| Formula | Symmetry | System | Functional | Remark | Result |
|---|---|---|---|---|---|
| CdSn2S3 | Imm2 | - | r2SCAN+rVV10 | - | Cd–S nearest-neighbor distance 2.54 Å; Sn–S nearest-neighbor distance 2.65 Å |
| Al2Ge | No. 129 | - | r²SCAN | - | net magnetic moment μ 0.00 Bohr magnetons per atom |
| SnGa4Ba4Se12 | No. 114 | - | r2SCAN+rVV10 | - | bulk modulus B0 36 GPa |
| PbScRb | No. 129 | - | r²SCAN | - | conduction-band density-of-states effective mass 4.5 mₑ; Nc at 300 K 2.4e+20 cm^-3; E_CB2 − E_CB1 0.42 eV; effective mass of holes 2.3 mₑ; DOS effective mass m*_DOS (holes) 5.7 mₑ; VB effective density of states at 300 K 3.4e+20 cm^-3 |
| 1L-MoSTe/1L-molybdenum disulfide | - | - | r2SCAN+rVV10 with HSE06 band edges | this method failed a lab check: barrier for holes | ΔEv (bottom layer relative to the top layer) -1.390 eV |
| orthorhombic MnGeN2 | - | Al_Ge, 1 in 8 | r²SCAN | doubtful | net spin magnetic moment per cell 0.001 μB; maximum atom-resolved spin moment 3.977 μB |
| SnBeAsP(010) slab | No. 9 | - | r²SCAN | - | surface ionization potential (IP) 5.23 eV |
| Co80Ta20 glass (at.%) | - | - | r²SCAN | a learned potential made the glass | mass density (ρ) 11.332 g cm⁻³; ΔEf 0.061 eV per atom |
| LaCaB | No. 63 | - | r²SCAN | - | calculated density 3.72 g cm⁻³ |
| Zn2Pd5La5 | No. 12 | - | r²SCAN | - | mean Bader charge on lanthanum atoms 1.40 e; mean Bader charge on palladium atoms -1.28 e; mean Bader charge on zinc atoms -0.30 e |
| Ge5Se4S | C2/m | - | HSE06+SOC | - | thermopower S at 300 K (undoped, direction of third-highest electrical conductivity) 159 uV/K; thermopower S at 600 K (undoped, direction of third-highest electrical conductivity) 91 uV/K; thermopower S at 900 K (undoped, direction of third-highest electrical conductivity) 65 uV/K |
| GdB6 on InGaP2(001) | - | - | r2SCAN with HSE06 band edges | this method failed its lab check; 4f levels left out | barrier height ΦBn 0.50 eV; barrier height ΦBp 1.23 eV |
| SnAg2Se3 | No. 44 | Sr_Ag | r2SCAN+rVV10 with HSE06 band edges | - | (0/+1) charge transition level above the VBM 0.05 eV; (0/+1) charge transition level below the CBM 0.06 eV |
| Cu3AsSe2S2 | Fmm2 | - | r2SCAN+SOC | The undoped crystal's own electrons and holes change the coefficient by 10 μV/K or more up to 10²¹ per cm³ at 300 K, up to 10²¹ at 600 K and up to 10²¹ at 900 K, and the second set's often at heavier doping and lower temperature too. Those values hang on the overlap, and on giving electrons and holes the same relaxation time. r2SCAN can close a real gap | ratio of c-axis electrical conductivity to relaxation time at 300 K without doping 29 ×10¹⁸ per Ω m s; ratio of c-axis electrical conductivity to relaxation time at 600 K without doping 31 ×10¹⁸ per Ω m s; ratio of c-axis electrical conductivity to relaxation time at 900 K without doping 34 ×10¹⁸ per Ω m s |
| AlAu6Cu2 | No. 69 | - | r²SCAN | - | unscreened Drude ħω_p 7.49 eV; smallest principal Drude plasma energy ħω_p 7.07 eV; Q_LSP (−ε′/ε″) at 633 nm 2.4; solar-weighted absorptance of an optically thick sample 22 %; light transmittance τv of a 10 nm layer 45 %; width of the photon-energy range with hyperbolic dispersion 0.00 eV |
| Nb2MgS4(010) slab | No. 58 | outermost layer a half-occupied layer of Mg, subsurface 2 S | r²SCAN | - | surface energy per unit area 0.82 J/m2 |
| CoGeO3 | R-3 | - | r2SCAN+U shifted to the HSE06 gap | - | RI (long-wavelength limit) 1.98; high-frequency dielectric constant 3.90; refractive index at 589 nm 2.01; long-wavelength refractive-index anisotropy 0.022; birefringence Δn at 589 nm 0.022; Abbe no. 37 |
| MgCa8 | No. 139 | - | r²SCAN | - | modulus of elasticity in shear 9.8 GPa; tensile modulus 25.1 GPa; Poisson's ratio 0.28; calculated density 1.58 g cm⁻³; bulk modulus −V(∂P/∂V) 18.8 GPa; A^U 4.2 |
| C12H10Br2Se2 | No. 4 | - | r2SCAN+rVV10 | - | E_above_hull 154 meV/atom; cohesive energy 4.76 eV per atom; calculated density 2.40 g cm⁻³ |
| InNaTe2(110) slab | No. 140 | - | r2SCAN+rVV10 | - | surface ionization potential (IP) 4.29 eV |
| Ca2Ti3O8 | C2/m | - | r²SCAN | - | per-atom electron population of the occupied Ti(3d) states 1.9; DOS-weighted average of E − E_VBM over occupied Ti 3d states -2.89 eV; per-atom electron population of the occupied O(2p) states 5.0; DOS-weighted average of E − E_VBM over occupied O 2p states -1.96 eV |
| Cs3H3P2O8 | No. 8 | - | r²SCAN | - | effective mass of holes in the a direction 16 mₑ; hole effective mass along the b axis 21 mₑ |
| Ba2OTe | No. 129 | +1.5% shear strain between [001] and [100] | r²SCAN | - | strain energy per atom 0.256 meV/atom; shear stress 0.169 GPa |
| RbNpSnTe3 | P21/m | - | r2SCAN+rVV10 | - | Sn–Te nearest-neighbor distance 2.84 Å; Np–Te nearest-neighbor distance 3.12 Å; Rb–Te nearest-neighbor distance 3.62 Å |